First-principles data

r2SCAN+rVV10 predicts that RaSr2Po3 (P-3m1) has a volume of the unit cell of 256.2 Å³ and a number of formula units Z of 1.
GGA-PBE predicts that monoclinic GaAlO3 has a volume of the conventional unit cell (Z = 4) of 207.9 Å³ and a volume per atom of 10.40 Å³.
HSE gives PtRh2Ga (Cmmm) a unit cell volume of 112.0 Å³ and a number of formula units Z of 2.
r²SCAN predicts that KBaBiNbO6 (F-43m) has a unit cell volume (Z = 4) of 593.6 Å³.
r²SCAN gives PbGe4O9 (P-6c2) a unit-cell volume (28 atoms) of 387.0 Å³.
GFN1-xTB (tight binding) gives Ga2Al2As3Bi (Cm) a conventional cell volume of 420.1 Å³ and a number of atoms in the cell of 16.
MS-B86bl gives LiTiPtAl (F-43m) a volume of the unit cell (16 atoms) of 229.0 Å³.
r²SCAN gives ScAgTe2 (P-421m) a unit cell volume (8 atoms) of 215.6 Å³.
r²SCAN predicts that AgCuZnSnTe4 (I-4) has a volume of the conventional unit cell of 485.7 Å³ and a number of formula units Z of 2.
GGA-PBEsol gives NbW4Mo (C2/m) a cell volume (Z = 2) of 190.5 Å³ and a volume per atom of 15.88 Å³.
r²SCAN gives Na2MgGa3F12 (P-1) a conventional cell volume (18 atoms) of 227.7 Å³.
DFT-LDA predicts that CuAu-ordered InGaSb2 (P-4m2) has a unit cell volume of 122.8 Å³ and a number of atoms in the cell of 4.
BLYP gives ScRuNiAl (F-43m) a unit cell volume (Z = 4) of 240.0 Å³.
r2SCAN+U predicts that CoVO4 (C2) has a cell volume of 576.0 Å³ and a number of atoms in the cell of 36.
vdW-DF-cx gives thortveitite-type indium disilicate a conventional cell volume of 268.8 Å³, a number of formula units Z of 2 and a volume per atom of 12.22 Å³.
HSE03 gives Rh2ZnNiBi8 (I4/mmm) a unit cell volume (Z = 2) of 608.1 Å³ and a volume per atom of 25.34 Å³.
MACE-MPA-0 (machine-learned potential) gives La4ZrSi2O12 (R-3) a volume of the unit cell (hexagonal axes) of 684.7 Å³ and a number of formula units Z of 3.
SevenNet-0 (machine-learned potential) predicts that YbTe (Fm-3m) has a unit-cell volume (Z = 4) of 255.1 Å³.
HISS gives V4GePN2 (P-6m2) a unit cell volume (8 atoms) of 87.88 Å³.
r²SCAN predicts that Fe4Rh5Au (P4/mmm) has a conventional cell volume (Z = 1) of 139.3 Å³ and a volume per atom of 13.93 Å³.
r²SCAN predicts that Sr2BiSb2 (I4/mmm) has a unit cell volume of 347.8 Å³ and a number of formula units Z of 2.
GGA-PBEsol predicts that VAu4 (I4/mmm) has a cell volume of 161.8 Å³, a number of formula units Z of 2 and a volume per atom of 16.18 Å³.
r2SCAN+rVV10 predicts that Sr3CaBi2 (Ibam) has a volume of the conventional unit cell of 887.8 Å³ and a number of formula units Z of 4.
r²SCAN gives VWC2 (P6_3/mmc) a conventional cell volume of 155.7 Å³ and a number of formula units Z of 4.
GGA-PBE gives gray As (R-3m) a volume of the unit cell (hexagonal axes) of 136.4 Å³ and a number of atoms in the cell of 6.
GGA-PBEsol gives MgHg3Se4 (Pm) a volume of the unit cell of 226.4 Å³ and a number of formula units Z of 1.
PET-OMat-S (machine-learned potential) predicts that CoV (Pm-3m) has a cell volume of 24.35 Å³, a number of formula units Z of 1 and a volume per atom of 12.18 Å³.
AM05 predicts that Ta6FeP2 (P-62m) has a volume of the unit cell (9 atoms) of 137.6 Å³.
r²SCAN gives KSmB4O8 (P2_12_12) a unit-cell volume of 345.8 Å³ and a number of atoms in the cell of 28.
r²SCAN gives Ti3FeCo2 (P-3m1) a cell volume of 159.2 Å³ and a number of formula units Z of 2.
SevenNet-0 (machine-learned potential) gives LuAg2FeO4 (C2/m) a unit cell volume (Z = 2) of 229.6 Å³.
r²SCAN predicts that α-bismuth(III) oxide (P2_1/c) has a conventional cell volume (20 atoms) of 334.0 Å³ and a volume per atom of 16.70 Å³.